DFT results

- quadruple perovskite PrCu₃Fe₄O₁₂, T = 300 K: r2SCAN+U lattice contribution to thermal conductivity in the isotopically pure limit 12 W/(m·K), volumetric specific heat at constant volume 3.12 MJ/(m³ K), anharmonic phonon line width in % of frequency (heat-capacity-weighted average) 1.4, 100 × F_cubic/F_harmonic at classical thermal displacements 14